When amorphous La60Al21Hf19 oxide is calculated with r²SCAN+rVV10 (remark: a learned potential made the glass), the density ρ is 6.33 g/cc.
We ran MACE-MPA-0 (machine-learned potential) on Sn2CdZnO6 (R32) and found that its incompressibility is 159 GPa.